First-principles data

ZnMnPa2O8 (C2, No. 5) by DFT (r2SCAN) => Curie-Weiss temperature θCW -7.5 K
Sc2Cu5Ga3 (R-3m, No. 166) by DFT (r2SCAN) => total magnetic moment per atom 0.0 μ_B/atom
Sb4Se3S3 (Pmc21) by r2SCAN+rVV10 => cell volume per atom 26 Å³ per atom
ZrCrB (P4/nmm, No. 129) by DFT (r2SCAN) (remark: metallic, and in good metals electrons carry most of the heat) => vl 6.69 km s⁻¹, S-wave velocity VS 3.72 km s⁻¹, vm 4.14 km s⁻¹, ΘD 527 K, minimum lattice thermal conductivity κ_min 1.4 W/(m·K)
Hf(0001) on CaF2(111) (fluorite structure) by r2SCAN+rVV10 => interlayer distance at the interface 2.16 angstrom
NiIr4 (R-3m, No. 166) by DFT (r2SCAN) (remark: metallic, and in good metals electrons carry most of the heat) => Pugh ratio (K/G) 1.67, vl 5.46 km s⁻¹, S-wave velocity VS 3.15 km s⁻¹, vm 3.50 km s⁻¹, ΘD 436 K, minimum lattice thermal conductivity κ_min 1.1 W/(m·K)
LuPb (Cmcm) by DFT (PBEsol) => cell volume per atom 27 Å³ per atom
monoclinic Ga2O3, (20-1) face, terminated by Ga over O by DFT (r2SCAN) => outward shift δz of outer Ga atoms with respect to mid-slab -0.63 angstrom
DyCdGa (P-62m, No. 189), holes by hybrid DFT (HSE06) => thermoelectric power at 600 K and a carrier density of 1e+18 cm⁻³ -19 uV/K, thermoelectric power at 600 K and a carrier density of 1e+19 cm⁻³ -19 uV/K, thermoelectric power at 600 K and a carrier density of 1e+20 cm⁻³ -19 uV/K, thermoelectric power at 600 K and a carrier density of 1e+21 cm⁻³ 27 uV/K
VOF3 (Pna2_1, No. 33) by r2SCAN+rVV10 => computed Eg^dir 3.61 eV
indium gallium tin oxide glass (In0.61Ga0.29Sn0.1O1.55) by r2SCAN+rVV10 (remark: a learned potential made the glass) => volumetric mass density 6.41 g/cm³
Sc2C (P-3m1), -0.75% biaxial strain in the (0001) plane by HSEsol => computed band gap 0.0 eV
N_As at the Al0.25Ga0.75As/GaAs(001) interface, 1.56·10¹⁴ at./cm² by DFT (r2SCAN) => interfacial segregation energy relative to bulk GaAs -0.34 eV, interfacial segregation energy relative to bulk Al0.25Ga0.75As -0.01 eV, partition energy in Al0.25Ga0.75As relative to GaAs -0.33 eV, change in the band offsets of Al0.25Ga0.75As relative to GaAs 0.05 eV
La3Mg4Lu (P4/mmm), +1.5% biaxial strain in the (001) plane by MACE-MPA-0 (machine-learned potential) => cell volume per atom 30 Å³ per atom
scheelite-type CaZnF4, electron transport by HSE06 + spin-orbit coupling => (PF/τ)_max (300 K) 3.1 ×10¹⁰ W/(m K² s), (PF/τ)_max (600 K) 8.8 ×10¹⁰ W/(m K² s), (PF/τ)_max (900 K) 16 ×10¹⁰ W/(m K² s)
LaPdIrO6 (P-31c, No. 163) by DFT (r2SCAN) => elastic stiffness constant C11 235 GPa, elastic stiffness constant C12 143 GPa, elastic stiffness constant C13 110 GPa, elastic stiffness constant C33 163 GPa, elastic stiffness constant C44 53.4 GPa, elastic stiffness constant C15 18.9 GPa
LuScO3 (Pnma, No. 62) by DFT (r2SCAN) => hole Fröhlich parameter αh 4.55, hole-polaron binding energy Eb 329 meV, average ħω_LO 66 meV
Ag3B (P6322) by SCAN => electronic density of states near the Fermi level (within about 0.2 eV) 0.139 states/eV per atom
Ba3MnSb2O6 (P-3m1) by r2SCAN+U => unsigned on-site spin magnetic moment (Mn, w/ SOC) 4.19 μB
La4ZnN2 (Cmcm, No. 63) by DFT (r2SCAN) => ⟨q_Bader⟩(La) 1.30 e, ⟨q_Bader⟩(Zn) -1.56 e, ⟨q_Bader⟩(N) -1.82 e
Tl2Cu2HfSe4 (C2/m, No. 12), (010) face, 3.8 Å thin film by HISS+SOC => CBM depth below vacuum 4.0 eV
α-quartz SiO2 (P3_221, No. 154), He diffusing interstitially, q = 0 by DFT (r2SCAN) => E_mig along [0 0 1] 0.28 eV, upper bound on the 3D migration barrier 0.47 eV
Ni4Pd5 (I4/mmm, No. 139) by DFT (r2SCAN) => interband part of Im ε(ω) at a photon energy of 0.5 eV 121, interband part of Im ε(ω) at a photon energy of 0.75 eV 72, interband part of Im ε(ω) at a photon energy of 1 eV 48, interband part of Im ε(ω) at a photon energy of 1.25 eV 35, interband part of Im ε(ω) at a photon energy of 1.5 eV 29, interband part of Im ε(ω) at a photon energy of 2 eV 18
Fe2MnGa (Fm-3m, No. 225) by BLYP => Fe spin magnetic moment ms 0.07 μB, Mn spin magnetic moment ms 2.34 μB